Computed values

Compound & Symmetry & System & Theory & Remark & Result & experiment \\
\hline
Cu3GaSe4 & I-42m & - & r²SCAN & - & reflection dip wavelength λ$_{dip}$ 600 nm; reflectance at the dip 3 % & - \\
CaAl2Si2O8 & P-3c1 & at 600 K & r²SCAN & - & lattice thermal conductivity 4.8 W m-1 K-1; isotope-pure lattice thermal conductivity (LTC) 4.8 W m-1 K-1; lattice thermal conductivity of a polycrystal with 100 nm grains 4.1 W m-1 K-1; thermal diffusivity of the lattice 1.7 mm²/s; C$_V$ per unit volume 2.79 MJ/(m³ K); heat-capacity-weighted phonon–phonon linewidth in per cent of frequency 2.3 & - \\
Fe2Co3Pt2 & C2/m & - & r²SCAN & - & DOS at E$_F$ with SOC 0.54 per eV per atom; E$_{coh}$ (SOC) 4.89 eV/atom & - \\
Cs$_3$Sc$_2$NpSe$_6$ & C2/m & - & r²SCAN+rVV10 & - & electron density-of-states effective mass 1.3 m_e; effective density of states in the conduction band at 300 K 3.9e+19 per cm³; energy separation to the next conduction band of the same spin 0.16 eV; hole effective mass m$_p$* 5.5 m_e; valence band DOS mass 5.1 m_e; effective density of states at the valence band edge at 300 K 2.9e+20 per cm³ & - \\
V2TiReS8 & Pmm2 & Pmm2 order with 0% unlike pairs & PBEsol+DMFT & - & largest long-lived d-shell local moment in the paramagnetic state 0.498 Bohr magnetons; instantaneous d-shell moment (maximum over sites) 1.818 Bohr magnetons; quasiparticle mass enhancement 1/Z 1.428 & - \\
V0.5Pd0.5F3 & C2/c & random alloy & r²SCAN+U & - & mean V–F NN distance 1.90 Å; mean Pd–F NN distance 2.10 Å & - \\
RbHS & P21/m & - & r²SCAN & without LO-TO splitting & highest-frequency Γ mode without LO–TO splitting 2657 cm-1 & - \\
CdGeO$_3$ perovskite & Pnma & at 600 K & r²SCAN & - & κ$_{ph}$ ∥ a 3.6 W m-1 K-1; b-axis lattice thermal conductivity 3.8 W m-1 K-1; phonon thermal conductivity parallel to c 3.7 W m-1 K-1 & - \\
Sc2ZnB6 & Pbam & - & PBEsol & - & room-temperature resistivity 17.3 μΩ-cm & - \\
Tb5Br8 & C2/m & - & r²SCAN+rVV10 & - & mean Tb Bader volume 22.2 Å^3; mean Br Bader volume 35.3 Å^3 & - \\
Zn$_2$MoO$_4$(SeO$_3$) & P2$_1$ & conduction electrons & HSE06 + spin-orbit coupling & - & maximum power factor per unit relaxation time (PF/τ) at 300 K 8.6 ×10¹⁰ W/(m K² s); maximum power factor per unit relaxation time (PF/τ) at 600 K 14 ×10¹⁰ W/(m K² s); maximum power factor per unit relaxation time (PF/τ) at 900 K 14 ×10¹⁰ W/(m K² s) & - \\
Ge$_2$Sb$_2$S$_5$ & P-3m1 & - & HSE06 + spin-orbit coupling & - & intrinsic a-axis thermopower at 600 K -55 uV/K; intrinsic a-axis thermopower at 900 K -69 uV/K; thermoelectric power of the undoped crystal parallel to the c axis at 300 K -35 uV/K; thermoelectric power of the undoped crystal parallel to the c axis at 600 K -38 uV/K & - \\
PtAuIn$_2$ & P-3m1 & - & r²SCAN & - & E$_{form}$ -0.47 eV/atom & - \\
InTa5S8 & C2/m & - & r²SCAN & - & plasma energy 2.37 eV; root-mean-square Fermi velocity 3.08 ×10⁵ m/s; ρ$_{0λ}$ product 30.4 ×10⁻¹⁶ Ω m²; min. plasma freq. 1.17 eV; largest principal plasma frequency 3.52 eV; figure of merit ρλ along the optimal transport axis 15.8 ×10⁻¹⁶ Ω m² & - \\
Rh4AsP & R-3m & - & r²SCAN & - & colour parameter L* 76; CIE a* -5; CIELAB yellow-blue coordinate b* 3; CIELAB chroma 6 & - \\
Cu2V2O7 & P-1 & - & r²SCAN and HSE06 & - & band center of the strongest IR absorption 696 cm-1; intensity of the strongest infrared line 2675 km/mol; ΣI_IR 11358 km/mol; frequency of the highest polar LO mode 1000 cm-1 & - \\
MgPdAu$_4$ & C2/m & - & r²SCAN & - & volume 16.9 Å³/atom & - \\
ScMoO$_4$ & Pbcn & - & r²SCAN+U & - & Néel point 59 K; magnetic ordering temperature in the mean-field approximation 97 K; Curie-Weiss temperature θ$_{CW}$ 88 K; spin wave (SW) bandwidth W$_{SW}$ 97 meV; largest spin-wave velocity 4.4 km s⁻¹; min. magnon speed 1.6 km s⁻¹ & - \\
CaScAlSiO6 & C2 & electrons & r²SCAN + spin-orbit coupling & - & maximum power factor per unit relaxation time (PF/τ) at 300 K 11 ×10¹⁰ W/(m K² s); maximum power factor per unit relaxation time (PF/τ) at 600 K 17 ×10¹⁰ W/(m K² s); maximum power factor per unit relaxation time (PF/τ) at 900 K 17 ×10¹⁰ W/(m K² s) & - \\
YRuF6 & C2/m & - & r²SCAN shifted to the HSE06 gap & - & long-wavelength index of refraction 1.50; ion-clamped dielectric constant 2.26; index of refraction at 589 nm 1.52; zero-frequency electronic birefringence Δn(0) 0.014; optical birefringence at 589 nm 0.017; lowest photon energy with direct absorption coefficient α$_{dir}$ ≥ 1 μm⁻¹ 2.81 eV & - \\
Y$_7$Rh$_3$ & P6$_3$mc & dilute Fe impurity & r²SCAN & it replaces Rh; with a chemical potential of -1.79 eV for the replaced atom & solution energy referenced to the solute's elemental chemical potential 0.90 eV & - \\
Ta$_5$Sb & Cmmm & - & r²SCAN & - & mean Ta Bader volume 17.6 Å^3; mean Sb Bader volume 22.5 Å^3 & - \\
Sn$_5$GeSe$_6$ & C2/m & - & r²SCAN+rVV10 & - & zz component of the Ge electric-field-gradient tensor in its principal axis system 0.95 ×10²¹ V/m²; modulus of the germanium nuclear quadrupole coupling e²Qq/h 4.50 MHz; highest-frequency Ge NQR line 0.748 MHz & - \\
CsRbSe5 & Cm & - & r²SCAN+rVV10 shifted to the HSE06 gap & - & long-wavelength index of refraction 2.82; ion-clamped dielectric constant 7.95; index of refraction at 589 nm 3.79; zero-frequency electronic birefringence Δn(0) 0.642; optical birefringence at 589 nm 1.227; lowest photon energy with direct absorption coefficient α$_{dir}$ ≥ 1 μm⁻¹ 1.74 eV & - \\
ZrS2 & P21/m & - & r²SCAN & - & convex hull distance ΔE$_{hull}$ 27 meV/atom; E$_{coh}$ 5.63 eV/atom; density 4.19 g cm⁻³ & ZrS2 (P-3m1): cohesive energy = 5.98 eV per atom (heats of formation); ZrS2 (hexagonal, P-3m1): density = 3.87 g/cm³ \\
In(SeO3)(OH) & P-1 & Mg on In's site, site 2i at 0.31 0.69 0.49 & r²SCAN with HSE06 band edges & further charges may be stable & number of singly occupied orbitals in the +2 charge state 1; number of singly occupied orbitals in the 0 charge state 1; number of singly occupied orbitals in the -1 charge state 0.00 & - \\
orthorhombic Ni$_2$Si(001) on an orthorhombic Ca$_2$Si(001) substrate & - & - & r²SCAN+rVV10 & this method failed a lab check: work of separation & work of separation per unit area 2.58 J m⁻² & - \\
KSrRhCl$_6$ & P-31c & - & r²SCAN+rVV10 & - & convex hull distance ΔE$_{hull}$ 69 meV/atom; E$_{coh}$ 3.69 eV/atom; density 2.88 g cm⁻³ & - \\
In$_2$CO & R-3m & - & LDA & - & lowest Γ-point phonon frequency excluding acoustic modes (imaginary reported as negative) 46.72 cm-1 & - \\
Cu$_2$Al$_2$TeSe$_3$ & C2 & Co$_\text{Cu}$ & r²SCAN with HSE06 band edges & further charges may be stable & emission FWHM at 300 K for electron capture in charge state +1 0.24 eV & - \\
PdPt$_6$Al & P4/mmm & - & r²SCAN & - & modulus of elasticity in shear 71.3 GPa; Young's modulus E 195 GPa; negative ratio of transverse to axial strain 0.37; density 18.1 g cm⁻³; incompressibility K 248 GPa; elastic anisotropy index Aᵁ 0.53 & - \\
V$_4$Mo$_2$Cr$_3$ & P-3m1 & - & r²SCAN & - & μ$_{0M}$ 0.045 T; spin polarisation at the Fermi level -20 % & - \\